First-principles data

Task: estimate the PBEsol result for SrMg₂O₃ (strontium magnesium oxide) [Immm].
Answer: volume of the unit cell 145.8 Å³, number of formula units Z 2 and volume per atom 12.15 Å³

Q: What does PBEsol give for ordered Sn₀.₅Ge₀.₅Te₂ [P-42c]?
A: The volume of the unit cell (12 atoms) is 410.3 Å³.

Task: estimate the MACE-MPA-0 (machine-learned potential) result for YSc₂In₃N₆ (yttrium scandium indium nitride) [Cm].
Answer: volume of the unit cell 308.2 Å³ and number of formula units Z 2

Task: estimate the PBEsol result for intermetallic HfZrGa [Ima2].
Answer: volume of the unit cell (Z = 4) 232.9 Å³ and volume per atom 19.41 Å³

Q: What does PBEsol give for intermetallic Ta₂Ag [Fmmm]?
A: The volume of the unit cell is 207.0 Å³, the number of atoms in the cell is 12 and the volume per atom is 17.25 Å³.

Q: What does r2SCAN give for Pr₂Co₃Ge₅ (praseodymium cobalt germanide) [Ibam]?
A: The volume of the unit cell (Z = 4) is 685.2 Å³ and the volume per atom is 17.13 Å³.

Task: estimate the PET-OMat-S (machine-learned potential) result for ordered Si₂.₅Ge₀.₅C₂ [R3m].
Answer: volume of the unit cell (hexagonal axes, 30 atoms) 380.8 Å³

Task: estimate the r2SCAN result for MgCrV₂O₆ (magnesium chromium vanadium oxide) [R3].
Answer: volume of the unit cell (hexagonal axes, 30 atoms) 294.0 Å³ and volume per atom 9.800 Å³

Q: What does r²SCAN+rVV10 give for ZnPb₃O₄ (zinc lead oxide) [I4mm]?
A: The volume of the unit cell is 299.5 Å³ and the number of formula units Z is 2.

Task: estimate the r2SCAN result for BaRh6B4 [P6/mmm].
Answer: volume of the unit cell (Z = 1) 158.2 Å³

Q: What does r2SCAN give for zinc-blende TaN?
A: The volume of the unit cell (Z = 4) is 106.5 Å³.

Q: What does r²SCAN+rVV10 give for AuGa₂Cl₈ (gold gallium chloride) [C2/m]?
A: The volume of the unit cell (Z = 2) is 588.9 Å³.

Task: estimate the SevenNet-0 (machine-learned potential) result for ordered Sc₀.₅In₀.₂₅Ga₀.₂₅N [Cmmm].
Answer: volume of the unit cell 184.6 Å³ and number of atoms in the cell 16

Task: estimate the PBE result for Sc3In2N5 [R-3m].
Answer: volume of the unit cell (hexagonal axes, 30 atoms) 362.8 Å³

Task: estimate the r²SCAN+rVV10 result for C₈H₄Br₂O₂ [C2/c].
Answer: volume of the unit cell 810.9 Å³, number of atoms in the cell 64 and volume per atom 12.67 Å³

Q: What does r²SCAN+rVV10 give for Zr₃ZnO (zirconium zinc oxide) [Cmcm]?
A: The volume of the unit cell (Z = 4) is 335.8 Å³.

Q: What does r2SCAN give for NbCuSi [Pnma]?
A: The volume of the unit cell is 167.2 Å³ and the number of atoms in the cell is 12.

Q: What does r²SCAN+rVV10 give for SrGe₂I₆ [C2/m]?
A: The volume of the unit cell is 703.4 Å³, the number of formula units Z is 2 and the volume per atom is 39.08 Å³.

Task: estimate the r²SCAN+rVV10 result for Cs₂Sr₂HfTi₂O₈F₂ [Fmm2].
Answer: volume of the unit cell 1015 Å³, number of atoms in the cell 68 and volume per atom 14.93 Å³

Task: estimate the rev-vdW-DF2 result for SnGeO₂ [Cm].
Answer: volume of the unit cell 265.0 Å³ and number of formula units Z 4

Q: What does r2SCAN give for FeNi7 [P4/mmm]?
A: The volume of the unit cell (8 atoms) is 85.36 Å³.

Task: estimate the r2SCAN result for RbCd(NO2)3 [R3].
Answer: volume of the unit cell (hexagonal axes, Z = 3) 462.7 Å³

Q: What does r²SCAN+SOC give for intermetallic SrRuIrGa₂ [I-4m2]?
A: The volume of the unit cell (10 atoms) is 192.0 Å³.

Task: estimate the PBEsol result for Pb₃Ti₂ZrO₉ (lead titanium zirconium oxide) [P4/mmm].
Answer: volume of the unit cell 192.4 Å³, number of formula units Z 1 and volume per atom 12.83 Å³

Q: What does r2SCAN give for Pd₈GaGe₂ (palladium gallium germanide) [Immm]?
A: The volume of the unit cell (22 atoms) is 330.9 Å³ and the volume per atom is 15.04 Å³.

Task: estimate the LDA result for rhombohedral Bi [R-3m].
Answer: volume of the unit cell (hexagonal axes) 203.9 Å³ and number of atoms in the cell 6

Task: estimate the PBEsol result for ZnSnSb2 [I-42d].
Answer: volume of the unit cell (Z = 4) 497.2 Å³

Q: What does PBE give for Pb₂TiNbO₆ (lead titanium niobium oxide) [P4/mmm]?
A: The volume of the unit cell (10 atoms) is 130.9 Å³.

Q: What does r2SCAN give for intermetallic Sr₅Tl₃ [I4/mcm]?
A: The volume of the unit cell (32 atoms) is 1259 Å³.

Q: What does PBEsol give for CaYCo2Ge2 [C2/m]?
A: The volume of the unit cell is 217.9 Å³ and the number of formula units Z is 2.

Task: estimate the HSE06 result for intermetallic ZrNb₂Mn [Immm].
Answer: volume of the unit cell 136.6 Å³ and number of atoms in the cell 8

Task: estimate the PBE result for CaBaZr2O6 [Amm2].
Answer: volume of the unit cell 293.5 Å³ and number of atoms in the cell 20